Computed values

r²SCAN+rVV10 shifted to the HSE06 gap run on C₈H₈Cu₂N₈ in P2₁/c, No. 14 finished: index of refraction at 30° to the a-axis for a wavelength of 589 nm = 1.74, refractive index for 589 nm light polarised parallel to the b-axis = 1.82, refractive index n for 589 nm light polarised at 59° to the c axis = 1.83
BEEF-vdW run on Pd₈SnAs₂ in P1̄, No. 2 finished: density of states within about 0.4 eV of the Fermi energy = 0.406 states/eV per atom
r²SCAN with spin–orbit coupling run on TaCoIrZn in F4̄3m, No. 216 finished: magnetocrystalline anisotropy constant = -3.70 MJ/m³, E_MCA = -1.3 meV per magnetic atom
r²SCAN+rVV10 with HSE06 band edges run on BaMg2P2 in P-3m1, Mg vacancy finished: zero-phonon line for electron capture in charge state -1 = 1.03 eV, reorganisation energy λ for electron capture by a centre of charge -1 = 0.30 eV, mean phonon energy Eph for capture of an electron by the -1 charge state = 28 meV, lower bound on the Huang–Rhys factor S for electron capture in charge state -1 = 10.7, classical activation energy for non-radiative electron capture by a centre of charge -1 = 0.43 eV, luminescence band maximum for radiative capture of an electron by the defect with charge -1 = 0.72 eV
HSE06 with spin–orbit coupling run on LaBiO4 in P21/c, electrons finished: S (300 K, doping 1e+18 cm⁻³) = -421 μV/K, S (300 K, doping 1e+19 cm⁻³) = -230 μV/K, S (300 K, doping 1e+20 cm⁻³) = -81 μV/K, S (300 K, doping 1e+21 cm⁻³) = -29 μV/K
r²SCAN+D3(BJ)-ATM+SOC run on SrGaBS4 in P4/nbm finished: average volume per atom = 22.3 Å³/atom
r²SCAN with spin–orbit coupling run on distrontium germanide in Fm3̄m, No. 225 finished: energy separation of the spin-split valence bands = 0.00 meV, linear spin-splitting coefficient for holes = 0.00 eV Å, conduction-band spin splitting = 0.00 meV, spin-splitting parameter α of the conduction band = 0.00 eV Å
r2SCAN run on Sc5Rh4Sn in P4/mmm finished: elastic stiffness constant C11 = 233 GPa, elastic stiffness constant C12 = 59.8 GPa, elastic stiffness constant C13 = 77.4 GPa, elastic stiffness constant C33 = 192 GPa, elastic stiffness constant C44 = 42.2 GPa, elastic stiffness constant C66 = 39.1 GPa
r2SCAN run on TlHfS₂Cl in P2₁/m, No. 11 finished: formation energy per atom = -1.57 eV atom⁻¹
r²SCAN+rVV10 run on CoAl2O4 in Fd-3m finished: magnetization M = 0.00 μ_B/atom
r2SCAN run on Mg₃Pd₂Au₂ in C2/m, No. 12 finished: 4d-projected local density of states at the Fermi level per eV per palladium atom = 0.20, 5d-projected local density of states at the Fermi level per eV per gold atom = 0.053
HSE06 run on Ta2ReMn in Fm-3m finished: calculated E_gap = 0.00 eV